Simulation summary

Q: What does r2SCAN+SOC give for n-type conduction in SnCdCu₂Te₃S in Cm (remark: The undoped crystal's own electrons and holes change the coefficient by 10 μV/K or more up to 10¹⁸ per cm³ at 300 K, up to 10¹⁹ at 600 K and up to 10¹⁹ at 900 K, and the second set's often at heavier doping and lower temperature too. Those values hang on the gap, and on giving electrons and holes the same relaxation time. r2SCAN usually makes a gap too narrow. HSE06 gives these bands a gap of 0.62 eV)?
A: The Seebeck coefficient at 300 K (doping 1e+18 per cm³) is -236 μV/K, the Seebeck coefficient at 300 K (doping 1e+19 per cm³) is -148 μV/K and the Seebeck coefficient at 300 K (doping 1e+20 per cm³) is -49 μV/K.

Q: What does HSE06+SOC give for electrons in AgSbF6 in Ia-3?
A: The Seebeck coefficient at 300 K (doping 1e+18 per cm³) is -419 μV/K, the Seebeck coefficient at 300 K (doping 1e+19 per cm³) is -228 μV/K and the Seebeck coefficient at 300 K (doping 1e+20 per cm³) is -76 μV/K.

Q: What does HSE06+SOC give for n-type conduction in NbNaN₂ in R-3m?
A: The Seebeck coefficient at 300 K (doping 1e+18 per cm³) is -548 μV/K, the Seebeck coefficient at 300 K (doping 1e+19 per cm³) is -351 μV/K, the Seebeck coefficient at 300 K (doping 1e+20 per cm³) is -168 μV/K and the Seebeck coefficient at 300 K (doping 1e+21 per cm³) is -53 μV/K.

Task: estimate the HSE06+SOC result for holes in CaNb2O3(PO4)2 in C2/c.
Answer: Seebeck coefficient at 300 K (doping 1e+18 per cm³) 648 μV/K, Seebeck coefficient at 300 K (doping 1e+19 per cm³) 450 μV/K, Seebeck coefficient at 300 K (doping 1e+20 per cm³) 255 μV/K and Seebeck coefficient at 300 K (doping 1e+21 per cm³) 77 μV/K

Task: estimate the r2SCAN+SOC result for electrons in sulvanite-type Cu3TaSe4 in P-43m.
Answer: Seebeck coefficient at 300 K (doping 1e+18 per cm³) -628 μV/K, Seebeck coefficient at 300 K (doping 1e+19 per cm³) -430 μV/K, Seebeck coefficient at 300 K (doping 1e+20 per cm³) -235 μV/K and Seebeck coefficient at 300 K (doping 1e+21 per cm³) -76 μV/K

Task: estimate the r2SCAN+SOC result for positive charge carriers (holes) in BiLa₃Te₃ in R-3 (remark: The undoped crystal's own electrons and holes change the coefficient by 10 μV/K or more up to 10¹⁹ per cm³ at 600 K and up to 10²⁰ at 900 K, and the second set's often at heavier doping and lower temperature too. Those values, of which some even have their sign reversed, hang on the gap, and on giving electrons and holes the same relaxation time. r2SCAN usually makes a gap too narrow. HSE06 gives these bands a gap of 0.49 eV).
Answer: Seebeck coefficient at 300 K (doping 1e+18 per cm³) 502 μV/K, Seebeck coefficient at 300 K (doping 1e+19 per cm³) 309 μV/K, Seebeck coefficient at 300 K (doping 1e+20 per cm³) 137 μV/K and Seebeck coefficient at 300 K (doping 1e+21 per cm³) 24 μV/K

Task: estimate the HSE06+SOC result for electrons in CuGa2AsTe2 in I-4m2.
Answer: Seebeck coefficient at 300 K (doping 1e+18 per cm³) -200 μV/K, Seebeck coefficient at 300 K (doping 1e+19 per cm³) -136 μV/K and Seebeck coefficient at 300 K (doping 1e+20 per cm³) -90 μV/K

Task: estimate the HSE06+SOC result for positive charge carriers (holes) in Mo₂AlKO₈ in P-3m1.
Answer: Seebeck coefficient at 300 K (doping 1e+18 per cm³) 664 μV/K, Seebeck coefficient at 300 K (doping 1e+19 per cm³) 466 μV/K, Seebeck coefficient at 300 K (doping 1e+20 per cm³) 270 μV/K and Seebeck coefficient at 300 K (doping 1e+21 per cm³) 109 μV/K